At the DFT-r2SCAN level, Bi15ScZr16O56 (space group R-3m) shows a cell volume V (hexagonal axes, 264 atoms) of 3744 Å³ and a volume per atom of 14.18 Å³. According to DFT-r2SCAN, ThAuAl₂ (space group Cmcm) has a cell volume V (Z = 4) of 332.6 Å³. According to DFT-PBEsol, LiInSe₂ (space group R-3m) has a cell volume V (hexagonal axes, 12 atoms) of 253.3 Å³. At the DFT (LDA) level, L10 FeNi (space group P4/mmm) shows a cell volume V of 20.68 Å³, a number of formula units Z of 1 and a volume per atom of 10.34 Å³. At the DFT-r2SCAN level, Ba₄MgTiNb₂O₁₂ (space group R-3m) shows a cell volume V (hexagonal axes) of 807.6 Å³ and a number of formula units Z of 3. At the DFT-PBE level, CoNiSi (space group P-62m) shows a cell volume V (9 atoms) of 97.47 Å³ and a volume per atom of 10.83 Å³. According to DFT-r2SCAN, Th₇Ni₃As₁₄ (space group Imm2) has a cell volume V of 1055 Å³ and a number of formula units Z of 2. At the DFT-r2SCAN level, Pt₃GeO₈ (space group C2/m) shows a cell volume V of 249.8 Å³ and a number of atoms in the cell of 24.